{"formula": "ZnInNS", "sg": "Pmn21", "xc": "HSE06", "computed bandgap [eV]": 1.4}
{"formula": "Co₂RuSi₂", "sg": "I4/mmm, tetragonal", "xc": "HSE06", "electronic density of states near the Fermi level (within about 0.2 eV) [states/eV per atom]": 0.545, "isotropic shear modulus μ (Hill approximation) [GPa]": 47.46, "Hill Young's modulus EH [GPa]": 133.2, "elastic tensor component C11 [GPa]": 263.4, "elastic tensor component C12 [GPa]": 215.6, "elastic tensor component C13 [GPa]": 194.1}
{"formula": "FeGaLa₃S₇", "sg": "P6₃, hexagonal", "xc": "r²SCAN", "r.m.s. amplitude of thermal vibration of S along the c-axis at T = 298 K [Å]": 0.100, "√⟨u_⊥c²⟩ of S at 298 K [Å]": 0.098}
{"formula": "Sc2Se2S", "sg": "C2/m", "case": "F on S's site, in the growth that favours it most", "xc": "r²SCAN with HSE06 band edges", "midgap formation energy [eV]": 0.34}
{"formula": "C₅NiTi₇", "sg": "Cmcm, orthorhombic", "xc": "r²SCAN", "ρλ along the worst axis [×10⁻¹⁶ Ω m²]": 87.8}
{"formula": "Na₃O₃Sb", "sg": "I-43m, cubic", "case": "Te_Sb center", "xc": "r²SCAN with HSE06 band edges", "(1+/0) level relative to the valence band maximum [eV]": 2.71, "(1+/0) level's depth below the conduction band minimum [eV]": 1.38, "(0/1−) level relative to the valence band maximum [eV]": 3.53, "(0/1−) level's depth below the conduction band minimum [eV]": 0.56}
{"formula": "Cl₆K₂Pa", "sg": "C2/m, monoclinic", "xc": "r²SCAN+rVV10", "magnetic moment [μB/atom]": 0.1}
{"formula": "C₂Sc₃Sn₂Ti", "sg": "P3m1, trigonal", "xc": "r²SCAN", "real part of the dielectric function at 633 nm": -1.5, "ε2 at 633 nm": 18}
{"formula": "Ti2NP", "sg": "P63/mmc", "xc": "HSE06", "lowest zone-center optical phonon frequency (negative if imaginary) [cm⁻¹]": 169.7}
{"formula": "PdC10N2H10Cl6", "sg": "P-1", "xc": "HSE06", "computed bandgap [eV]": 3.4}
{"formula": "Ca₃LaO₆Rh", "sg": "R-3c, rhombohedral", "case": "temperature: 300 K", "xc": "r²SCAN", "upper cut-off frequency enclosing 50% of the integrated spectral thermal conductivity κ(ω) [cm⁻¹]": 74, "upper cut-off frequency enclosing 90% of the integrated spectral thermal conductivity κ(ω) [cm⁻¹]": 288}
{"formula": "perovskite HfS₃Sr", "sg": "Pnma, orthorhombic", "case": "Sᵢ center, defect formation energy minimized over growth conditions", "xc": "r²SCAN with HSE06 band edges", "remark": "further charges may be stable", "midgap formation energy [eV]": 1.25}